Computed values

chalcopyrite BeSiAs2 in I-42d, No. 122, As vacancy (V_{As}), at the chemical potential limit most favorable to the defect / r²SCAN with HSE06 band edges / E_f(q = +1, EF = E_VBM): 2.15 eV / E_f(q = 0, EF = E_VBM): 2.79 eV / E_f(q = -1, EF = E_VBM): 4.09 eV
tetragonal ThNI (thorium nitride iodide) in P4/nmm, No. 129, native N interstitial (N_{i}), at the chemical potential limit most favorable to the defect / r²SCAN+rVV10 with HSE06 band edges / E_f(q = -3, EF = E_VBM): 12.08 eV
orthorhombic ordered W0.5Mo0.5S2 in Cmm2, No. 35, Ni replacing W (Ni_{W}), at the chemical potential limit most favorable to the defect / r²SCAN+rVV10 with HSE06 band edges / E_f(q = -4, EF = E_VBM): 8.19 eV
rock-salt calcium sulphide in Fm-3m, No. 225, Na replacing Ca (Na_{Ca}), at the chemical potential limit most favorable to the defect / r²SCAN with HSE06 band edges (remark: further charges may be stable) / E_f(q = +1, EF = E_VBM): 1.55 eV / E_f(q = 0, EF = E_VBM): 1.09 eV / E_f(q = -1, EF = E_VBM): 1.47 eV
Mg2B24C in P-4n2, N on C's site, in the growth that favours it most / r²SCAN with HSE06 band edges / E_f(q = +1, EF = E_VBM): -0.41 eV / E_f(q = 0, EF = E_VBM): 2.92 eV / E_f(q = -1, EF = E_VBM): 6.60 eV
cubic perovskite cesium calcium fluoride, Ba replacing Cs (Ba_{Cs}), at the chemical potential limit most favorable to the defect / r²SCAN with HSE06 band edges (remark: further charges may be stable) / E_f(q = +1, EF = E_VBM): -6.84 eV / E_f(q = 0, EF = E_VBM): 1.35 eV / E_f(q = -1, EF = E_VBM): 11.28 eV
RbBSe3 in P21/c, P on Se's site, site 4e at 0.44 0.68 0.68, in the growth that favours it most / r²SCAN+rVV10 with HSE06 band edges / E_f(q = +1, EF = E_VBM): 0.83 eV / E_f(q = 0, EF = E_VBM): 1.37 eV / E_f(q = -1, EF = E_VBM): 2.23 eV
Cu2ZnGeSe2S2 in Pmn21, S vacancy, site 2a at 0 0.34 0.11, in the growth that favours it most / r²SCAN with HSE06 band edges (remark: further charges may be stable) / E_f(q = 0, EF = E_VBM): 1.69 eV
monoclinic Li3 O6 Sb1 Zn2 in C2/m, No. 12, F replacing O (F_{O}), Wyckoff position 4i (0.26, 0, 0.73), at the chemical potential limit that most favours the defect / r²SCAN with HSE06 band edges / E_f(q = +1, EF = E_VBM): -1.74 eV / E_f(q = -1, EF = E_VBM): 5.74 eV
monoclinic Ca1 O4 Zn3 in Cm, No. 8, Ca vacancy (V_{Ca}), at the chemical potential limit most favorable to the defect / r²SCAN with HSE06 band edges / E_f(q = +4, EF = E_VBM): 1.23 eV / E_f(q = +2, EF = E_VBM): 1.13 eV / E_f(q = 0, EF = E_VBM): 3.01 eV / E_f(q = -1, EF = E_VBM): 4.51 eV
monoclinic Bi2 O6 S1 in C2/c, No. 15, Sn replacing Bi (Sn_{Bi}), at the chemical potential limit most favorable to the defect / r²SCAN with HSE06 band edges / E_f(q = 0, EF = E_VBM): 1.92 eV / E_f(q = -1, EF = E_VBM): 3.77 eV
tetragonal ordered Ba0.5Sr0.5AgTeF in P4mm, No. 99, I replacing Te (I_{Te}), 1a site at x = 0, y = 0, z = 0.81, growth conditions giving the lowest defect formation energy / r²SCAN with HSE06 band edges (remark: further charges may be stable) / E_f(q = -1, EF = E_VBM): 4.09 eV